{"compound": "scheelite-type CaMoO4", "space_group": "I41/a, No. 88", "method": "DFT (PBEsol)", "lowest zone-centre optic mode frequency (negative when imaginary) [cm⁻¹]": 103.0, "mean linear thermal expansivity at 300 K [ppm/°C]": 12.48, "Grüneisen γ(300 K)": 1.246, "C_p at 300 K [J/(mol K)]": 115.08, "entropy S at T = 298.15 K [J/(mol K)]": 123.12, "observed": "linear thermal expansion coefficient 15.9 10⁻⁶/K (scheelite, polycrystal, 298 to 1123 K, dilatometry), Grüneisen parameter 0.884 (293 K, Hill average from single-crystal elastic constants), heat capacity 117.04 J/(mol K) (298 K), standard entropy 29.3 cal/(mol K) (298 K)"}